DFT results

Calculations on ML MoSe2 on a Co(10-10) electrode with r2SCAN+rVV10 yield a change of vacuum level on adding the sheet of -0.700 eV.